Simulation summary

formula  symmetry  case  functional  remark  result
Mo$_2$Ni$_3$Ir$_4$  C2/m  -  r²SCAN  -  cell volume per atom 13.3 Å³/atom
AgVS$_2$  P$\bar{6}$m2  -  r²SCAN  -  electron effective mass 0.40 m_e
1T-VSe$_2$  -  point defect I$_\text{Se}$, 1/18 substitution  r²SCAN+D3(BJ)  -  electronic density of states near the Fermi level (within about 0.4 eV) 0.489 states/eV per atom; spin polarization near the Fermi level 74.64 %; total spin moment per cell 10.56 μ_B; maximum spin magnetic moment on a single atom 1.547 μ_B
YPS  Pnma  point defect Sb$_\text{S}$ (site 2 of 2), 1/16 substitution  HSE  -  computed widest DOS gap near the Fermi level E$_F$ 0.343 eV; computed E$_{gap}$ (HOMO-LUMO) 0.000 eV
argyrodite Ag$_9$GaSe$_6$  P2$_1$3  -  HSE  -  computed bandgap 0.66 eV
Tl$_2$Ag$_2$PaSe$_4$  C2/m  -  r²SCAN+rVV10 shifted to the HSE06 gap  -  long-wavelength limit of the optical refractive index n$_∞$ 2.79; optical permittivity ε$_{opt}$ 7.77; RI at 589 nm 3.02; Δn(λ → ∞) 0.090; double refraction for 589 nm light 0.132; photon energy hν at the 1 per micron onset of direct absorption 2.20 eV
Ca$_5$Si$_3$/SiGe(001) Schottky contact  -  -  r²SCAN with HSE06 band edges  -  φ$_{Bn}$ 0.411 eV; φ$_{Bp}$ 0.623 eV
CaZnAsCl  R-3m  -  r²SCAN+D3(BJ)  -  lowest optical-branch frequency at the BZ center (negative for an imaginary mode) 42.85 cm^-1
Hg7P4Br6  P21/c  -  r²SCAN+rVV10  -  distance to the convex hull 0.0 meV per atom; cohesion energy 2.04 eV atom⁻¹; mass per unit volume 7.53 g/cm³; heat of formation with spin-orbit effects included -0.388 eV atom⁻¹
MgBeSe$_2$  I$\bar{4}$2d  point defect Li$_\text{Mg}$, growth conditions most conducive to defect formation  r²SCAN with HSE06 band edges  further charges may be stable  defect formation energy at mid-gap -0.22 eV
BaGe$_2$Te$_3$Se$_2$  Fd$\bar{3}$m  -  G₀W₀@r²SCAN (with r²SCAN's spin-orbit coupling added)  -  computed smallest direct gap from G0W0 with spin-orbit coupling 1.52 eV; lowest direct bandgap relative to the fundamental bandgap (one-shot GW with spin-orbit interaction) 0.02 eV
TmPtP  P-6m2  (0001) surface, ending in half a plane of Tm over PtP  r²SCAN  -  change in distance of the outermost Tm atoms from the slab midplane on relaxation -0.43 Å